Calculated properties

According to r²SCAN, tetragonal BaCu2V2O8 (No. 122) (at 600 K) has a lattice thermal conductivity (a) of 1.0 W/(m K), a lattice thermal conductivity (b) of 1.0 W/(m K) and a lattice thermal conductivity (c) of 1.8 W/(m K).
At the r²SCAN level, tetragonal EuBi2O4I (No. 123) (at 300 K) shows a lattice thermal conductivity of 6.5 W/(m K), an isotopically pure lattice thermal conductivity of 6.5 W/(m K), a lattice thermal conductivity in 100 nm grains of 4.9 W/(m K), a lattice thermal diffusivity of 3.4 mm²/s, an isochoric heat capacity of 1.91 MJ/(m³ K) and a heat capacity weighted anharmonic linewidth percent of frequency of 2.5.
According to r2SCAN+rVV10, trigonal Ba3Bi2 (No. 164) (at 300 K) has a lattice thermal conductivity of 0.91 W/(m K), an isotopically pure lattice thermal conductivity of 0.91 W/(m K), a lattice thermal conductivity in 100 nm grains of 0.68 W/(m K), a lattice thermal diffusivity of 1.0 mm²/s, an isochoric heat capacity of 0.89 MJ/(m³ K) and a heat capacity weighted anharmonic linewidth percent of frequency of 3.1.
At the r²SCAN level, tetragonal La2SeSF2 (No. 99) (at 300 K) shows a lattice thermal conductivity of 3.4 W/(m K), an isotopically pure lattice thermal conductivity of 3.4 W/(m K), a lattice thermal conductivity in 100 nm grains of 2.6 W/(m K), a lattice thermal diffusivity of 1.8 mm²/s, an isochoric heat capacity of 1.94 MJ/(m³ K) and a heat capacity weighted anharmonic linewidth percent of frequency of 2.5.
According to r²SCAN, orthorhombic Mg3MoN3 (No. 63) (at 300 K) has a lattice thermal conductivity of 9.4 W/(m K), an isotopically pure lattice thermal conductivity of 9.7 W/(m K), a lattice thermal conductivity in 100 nm grains of 5.5 W/(m K), a lattice thermal diffusivity of 3.5 mm²/s, an isochoric heat capacity of 2.67 MJ/(m³ K) and a heat capacity weighted anharmonic linewidth percent of frequency of 1.6.
According to r²SCAN, tetragonal zinc thioaluminate (No. 82) (at 600 K) has a lattice thermal conductivity of 6.4 W/(m K), an isotopically pure lattice thermal conductivity of 6.5 W/(m K), a lattice thermal conductivity in 100 nm grains of 3.5 W/(m K), a lattice thermal diffusivity of 3.4 mm²/s, an isochoric heat capacity of 1.90 MJ/(m³ K) and a heat capacity weighted anharmonic linewidth percent of frequency of 1.9.
At the r²SCAN level, monoclinic molybdenum trioxide (No. 7) (at 300 K) shows a lattice thermal conductivity (a) of 4.0 W/(m K), a lattice thermal conductivity (b) of 5.2 W/(m K) and a lattice thermal conductivity (c) of 4.8 W/(m K).
At the r2SCAN+U level, triclinic Ca3Mg2Fe(CO3)6 (No. 2) (at 600 K) shows a lattice thermal conductivity of 2.5 W/(m K), an isotopically pure lattice thermal conductivity of 2.5 W/(m K), a lattice thermal conductivity in 100 nm grains of 2.3 W/(m K), a lattice thermal diffusivity of 0.79 mm²/s, an isochoric heat capacity of 3.18 MJ/(m³ K) and a heat capacity weighted anharmonic linewidth percent of frequency of 4.9.